| formula | symmetry | method | result |
|---|---|---|---|
| LiCdSBr | P3m1 | r²SCAN+rVV10 | EFG Vzz (S) -6.64 ×10²¹ V/m²; asymmetry parameter of the electric field gradient at S 0.00; magnitude of the S quadrupole coupling constant 11.1 MHz; highest S NQR frequency 5.57 MHz; EFG Vzz (Br) 7.97 ×10²¹ V/m²; asymmetry parameter of the electric field gradient at Br 0.00 |
| KHg(CN)₂I | Cmcm | r²SCAN+rVV10 | EFG Vzz (K) 1.42 ×10²¹ V/m²; asymmetry parameter of the electric field gradient at K 0.92; magnitude of the K quadrupole coupling constant 2.06 MHz; highest K NQR frequency 1.17 MHz; asymmetry parameter of the electric field gradient at C 0.03 |
| Sc5Sn2Sb | I4/mcm | r2SCAN | EFG Vzz (Sn) 10.5 ×10²¹ V/m²; asymmetry parameter of the electric field gradient at Sn 0.60; EFG Vzz (Sb) 1.38 ×10²¹ V/m²; asymmetry parameter of the electric field gradient at Sb 0.00; magnitude of the Sb quadrupole coupling constant 18.1 MHz; highest Sb NQR frequency 5.42 MHz |
| Pd₃ScO₆ | Cmmm | r2SCAN | EFG Vzz (Sc) 2.80 ×10²¹ V/m²; asymmetry parameter of the electric field gradient at Sc 0.78; magnitude of the Sc quadrupole coupling constant 14.9 MHz; highest Sc NQR frequency 2.99 MHz |
| MgMnAu₆ | C2/m | r2SCAN | EFG Vzz (Mg) -0.11 ×10²¹ V/m²; asymmetry parameter of the electric field gradient at Mg 0.82; magnitude of the Mg quadrupole coupling constant 0.522 MHz; highest Mg NQR frequency 0.142 MHz |
| Y₂CoPtAl₄ | Amm2 | r2SCAN | EFG Vzz (Co) -1.67 ×10²¹ V/m²; asymmetry parameter of the electric field gradient at Co 0.19; magnitude of the Co quadrupole coupling constant 16.9 MHz; highest Co NQR frequency 3.62 MHz |
| Pt₄AuSe₈ | F4̄3m | r2SCAN | EFG Vzz (Au) 0.00 ×10²¹ V/m² |
| Ce2HTe2F | P-6m2 | r2SCAN | EFG Vzz (F) -5.66 ×10²¹ V/m²; asymmetry parameter of the electric field gradient at F 0.00 |
| Ta₂Ni₂Pt | P4/mbm | r2SCAN | EFG Vzz (Ta) 12.9 ×10²¹ V/m²; magnitude of the Ta quadrupole coupling constant 988 MHz; highest Ta NQR frequency 195 MHz; EFG Vzz (Ni) 5.84 ×10²¹ V/m²; asymmetry parameter of the electric field gradient at Ni 0.10 |
| C₆H₂₀Br₂N₂O₂ | P1̄ | r²SCAN+rVV10 | EFG Vzz (O) -13.5 ×10²¹ V/m²; asymmetry parameter of the electric field gradient at O 0.76; magnitude of the O quadrupole coupling constant 8.38 MHz; highest O NQR frequency 2.31 MHz; EFG Vzz (N) -3.15 ×10²¹ V/m²; asymmetry parameter of the electric field gradient at N 0.10 |
| CaMg2Ti2O7 | Cmc21 | r2SCAN | EFG Vzz (Ca) -2.43 ×10²¹ V/m²; asymmetry parameter of the electric field gradient at Ca 0.95; magnitude of the Ca quadrupole coupling constant 2.40 MHz; highest Ca NQR frequency 0.465 MHz; EFG Vzz (Mg) -1.39 ×10²¹ V/m²; asymmetry parameter of the electric field gradient at Mg 0.69 |
| MgAs₂O₆ | P6₃/mcm | r2SCAN | EFG Vzz (Mg) -0.92 ×10²¹ V/m²; asymmetry parameter of the electric field gradient at Mg 0.00; magnitude of the Mg quadrupole coupling constant 4.42 MHz; highest Mg NQR frequency 1.33 MHz; EFG Vzz (As) 1.84 ×10²¹ V/m²; asymmetry parameter of the electric field gradient at As 0.00 |
| CaPd3Bi | Imma | r2SCAN | EFG Vzz (Ca) -1.91 ×10²¹ V/m²; asymmetry parameter of the electric field gradient at Ca 0.70; magnitude of the Ca quadrupole coupling constant 1.88 MHz; highest Ca NQR frequency 0.383 MHz; EFG Vzz (Bi) 33.9 ×10²¹ V/m²; asymmetry parameter of the electric field gradient at Bi 0.42 |
| BaAg6Zn6 | Immm | r2SCAN | EFG Vzz (Ba) 4.66 ×10²¹ V/m²; asymmetry parameter of the electric field gradient at Ba 0.23; magnitude of the Ba quadrupole coupling constant 26.6 MHz; highest Ba NQR frequency 13.4 MHz |
| LaAgO3 | R-3c | r2SCAN | EFG Vzz (Ag) 1.33 ×10²¹ V/m²; asymmetry parameter of the electric field gradient at Ag 0.00; EFG Vzz (La) 15.4 ×10²¹ V/m²; asymmetry parameter of the electric field gradient at La 0.00; magnitude of the La quadrupole coupling constant 76.7 MHz; highest La NQR frequency 16.4 MHz |
| Sr₄CaYCu₄Ga₂O₁₄ | C2 | r2SCAN | EFG Vzz (Ca) -1.22 ×10²¹ V/m²; asymmetry parameter of the electric field gradient at Ca 0.08; magnitude of the Ca quadrupole coupling constant 1.21 MHz; highest Ca NQR frequency 0.259 MHz; EFG Vzz (Y) -5.18 ×10²¹ V/m²; asymmetry parameter of the electric field gradient at Y 0.12 |
| Cu₂ZnAlS₄ | I4̄2m | r2SCAN | EFG Vzz (Cu) 1.60 ×10²¹ V/m²; asymmetry parameter of the electric field gradient at Cu 0.00; magnitude of the Cu quadrupole coupling constant 8.49 MHz; highest Cu NQR frequency 4.25 MHz; EFG Vzz (Zn) 0.69 ×10²¹ V/m²; asymmetry parameter of the electric field gradient at Zn 0.00 |
| Y4CuAl3 | P4/mmm | r2SCAN | EFG Vzz (Cu) -0.35 ×10²¹ V/m²; asymmetry parameter of the electric field gradient at Cu 0.00; magnitude of the Cu quadrupole coupling constant 1.86 MHz; highest Cu NQR frequency 0.929 MHz |
| La2Ga | Pnma | r2SCAN | EFG Vzz (Ga) -2.14 ×10²¹ V/m²; asymmetry parameter of the electric field gradient at Ga 0.73; magnitude of the Ga quadrupole coupling constant 8.84 MHz; highest Ga NQR frequency 4.80 MHz |
| Ni9Ge2Sb | P4/mmm | r2SCAN | EFG Vzz (Ge) -0.59 ×10²¹ V/m²; asymmetry parameter of the electric field gradient at Ge 0.00; magnitude of the Ge quadrupole coupling constant 2.79 MHz; highest Ge NQR frequency 0.465 MHz; EFG Vzz (Sb) 3.25 ×10²¹ V/m²; asymmetry parameter of the electric field gradient at Sb 0.00 |
| TlMgPS₄ | P2₁/m | r2SCAN | EFG Vzz (P) -0.67 ×10²¹ V/m²; asymmetry parameter of the electric field gradient at P 0.42 |
| LaAg₄Ga | F4̄3m | r2SCAN | EFG Vzz (La) 0.00 ×10²¹ V/m²; EFG Vzz (Ag) -9.98 ×10²¹ V/m²; asymmetry parameter of the electric field gradient at Ag 0.00; EFG Vzz (Ga) 0.00 ×10²¹ V/m² |
| Pt₈Cu₂Au | C2/m | r2SCAN | EFG Vzz (Cu) 0.90 ×10²¹ V/m²; asymmetry parameter of the electric field gradient at Cu 0.56; magnitude of the Cu quadrupole coupling constant 4.81 MHz; highest Cu NQR frequency 2.53 MHz |
| Pd5PtAs | P4/mmm | r2SCAN | EFG Vzz (As) 2.23 ×10²¹ V/m²; asymmetry parameter of the electric field gradient at As 0.00; magnitude of the As quadrupole coupling constant 16.8 MHz; highest As NQR frequency 8.40 MHz |
| SrBi₂O₄ | R3̄m | r²SCAN+rVV10 | EFG Vzz (Sr) 6.33 ×10²¹ V/m²; asymmetry parameter of the electric field gradient at Sr 0.00; magnitude of the Sr quadrupole coupling constant 46.7 MHz; highest Sr NQR frequency 7.78 MHz; EFG Vzz (Bi) -85.7 ×10²¹ V/m²; asymmetry parameter of the electric field gradient at Bi 0.00 |
| Ag(NH₃)Br | P2₁/m | r²SCAN+rVV10 | EFG Vzz (Ag) -18.5 ×10²¹ V/m²; asymmetry parameter of the electric field gradient at Ag 0.33; EFG Vzz (N) -4.88 ×10²¹ V/m²; asymmetry parameter of the electric field gradient at N 0.04; magnitude of the N quadrupole coupling constant 2.41 MHz; highest N NQR frequency 1.83 MHz |
| La3BiSe6 | Cmc21 | r²SCAN+rVV10 | EFG Vzz (Bi) 7.11 ×10²¹ V/m²; asymmetry parameter of the electric field gradient at Bi 0.58; magnitude of the Bi quadrupole coupling constant 72.5 MHz; highest Bi NQR frequency 11.7 MHz |
| Hf₃Zr₂Pt₂ | C2/m | r2SCAN | EFG Vzz (Zr) -4.67 ×10²¹ V/m²; asymmetry parameter of the electric field gradient at Zr 0.58; magnitude of the Zr quadrupole coupling constant 19.9 MHz; highest Zr NQR frequency 5.63 MHz |
| Tl₂HgSn₃Cl₈ | R3m | r²SCAN+rVV10 | EFG Vzz (Sn) -6.16 ×10²¹ V/m²; asymmetry parameter of the electric field gradient at Sn 0.64 |
| CaMgRhGe2 | I-4m2 | r2SCAN | EFG Vzz (Ca) -0.01 ×10²¹ V/m²; EFG Vzz (Mg) 0.42 ×10²¹ V/m²; asymmetry parameter of the electric field gradient at Mg 0.00; magnitude of the Mg quadrupole coupling constant 2.02 MHz; highest Mg NQR frequency 0.606 MHz; EFG Vzz (Rh) 0.45 ×10²¹ V/m² |
| Fr₂NaAcBr₆ | Fm3̄m | r²SCAN+rVV10 | EFG Vzz (Fr) 0.00 ×10²¹ V/m²; EFG Vzz (Na) 0.00 ×10²¹ V/m²; EFG Vzz (Ac) 0.00 ×10²¹ V/m²; EFG Vzz (Br) 3.23 ×10²¹ V/m²; asymmetry parameter of the electric field gradient at Br 0.00; magnitude of the Br quadrupole coupling constant 24.1 MHz |
| NaLiP2O6 | C2/c | r2SCAN | EFG Vzz (Na) 1.19 ×10²¹ V/m²; asymmetry parameter of the electric field gradient at Na 0.79; magnitude of the Na quadrupole coupling constant 3.00 MHz; highest Na NQR frequency 1.64 MHz; EFG Vzz (Li) -0.195 ×10²¹ V/m²; asymmetry parameter of the electric field gradient at Li 0.20 |